Calculated properties

Crystal	Symmetry	Case	Functional	Result
Y4C5	P2/m	no spin	r2SCAN meta-GGA	enthalpy of formation -0.47 eV per atom
Mg(ClO2)2·6H2O	P42/nmc, No. 137	-	r2SCAN + SOC	spin splitting of the valence band 0.00 meV; valence-band spin-splitting coefficient α 0.00 eV Å; conduction band spin-splitting energy 0.00 meV; k-linear conduction-band spin-splitting coefficient 0.00 eV Å
Ag3MoCl7	Cm	-	r2SCAN+U+rVV10	μ_0M_s 0.084 T
KEuO2	P63/mmc, No. 194	-	r2SCAN meta-GGA	300 K effective density of valence-band states N_V 2e+20 cm⁻³; separation of the two highest valence bands in the VBM spin channel 0.00 eV; energy separation between the spin-up and spin-down valence-band maxima 1.43 eV